Calculations on CeGeI6 [C2/m, No. 12] with r2SCAN+rVV10 yield a formation energy of -0.9 eV/atom.
Calculations on InIrO [P-3, No. 147] with r2SCAN yield a formation energy of -1.0 eV/atom.
Calculations on Tl2U3NpO12 [R-3m, No. 166] with r2SCAN+U yield a formation energy of -2.8 eV/atom.
With LDA, we obtain for C6H2Br2N2O [P2_12_12_1, No. 19] (remark: doubtful: it includes the strain energy of another functional's geometry) a formation energy of 0.0 eV/atom.